Task: estimate the r²SCAN+rVV10 result for Si₆₀N₁₉H₂₁ glass (at.%, mass density 2.312 g cm⁻³) (remark: a learned potential made the glass; this method failed its lab check; its conductivities tend to be low).
Answer: AF thermal conductivity at 600 K 0.738 W m-1 K-1

Task: estimate the r²SCAN+U result for CuMg₂F₆ (Cmce).
Answer: onset of opposite-spin states below the top of the valence band 0.02 eV and width of the fully spin-polarized energy window above the CBM 2.58 eV

Task: estimate the r²SCAN result for CeMg (P4/mmm).
Answer: reflectance at 450 nm 54 %, reflectance at 550 nm 57 %, reflectance at 633 nm 55 % and reflectance at 650 nm 56 %

Task: estimate the GGA-PBEsol result for CaAuAs (P6₃mc) (at the lattice parameters of CaAuSb).
Answer: lowest optical-branch frequency at the BZ center (negative for an imaginary mode) 43.28 cm-1

Q: What does r²SCAN give for Nb₄Ni₂N (Fd3̄m)?
A: The average phonon frequency of the Nb atoms is 190 cm-1, the average phonon frequency of the Ni atoms is 192 cm-1 and the average phonon frequency of the N atoms is 545 cm-1.

Task: estimate the HSE result for TiSnS₄ (C2/m).
Answer: computed bandgap 0.56 eV

Q: What does GGA-PBEsol give for LiAgCdSiSe3Te (P1)?
A: The lowest optical-branch frequency at the BZ center (negative for an imaginary mode) is 33.90 cm-1.

Task: estimate the r²SCAN+rVV10 result for PbTe(111) deposited on hexagonal MoTe₂(0001).
Answer: work of separation per unit area 0.292 J/m², d_min (film–substrate) 3.42 Å and interface dipole (ID) -0.0307 eV